Computed values

| crystal | symmetry | method | result |
|---|---|---|---|
| CrMnRbF₆ | #216 | r²SCAN | volume of the conventional unit cell (Z = 4) 526.7 Å³ |
| CuPbF₆ | #2 | r²SCAN+U | volume of the conventional unit cell 109.4 Å³; number of formula units Z 1; volume per atom 13.68 Å³ |
| Zn₃Hg₃CdTe₇ | #160 | PET-MAD-S 1.6 (machine-learned potential) | volume of the conventional unit cell (hexagonal axes) 1360 Å³; number of atoms in the cell 42 |
| Ga₂ScMg | #123 | MS-B86bl | volume of the conventional unit cell (Z = 1) 74.14 Å³; volume per atom 18.54 Å³ |
| Ti₂AlKO₆ | #123 | r²SCAN | volume of the conventional unit cell 111.7 Å³; number of atoms in the cell 10 |
| IrErGe₃ | #107 | GGA-PBEsol | volume of the conventional unit cell (Z = 2) 187.9 Å³ |
| AuCuCs₂S₂ | #12 | r²SCAN | volume of the conventional unit cell 395.6 Å³; number of formula units Z 2 |
| GaB2N2Sb | P3m1 | DFT-LDA | volume of the conventional unit cell 145.1 Å³; number of formula units Z 2 |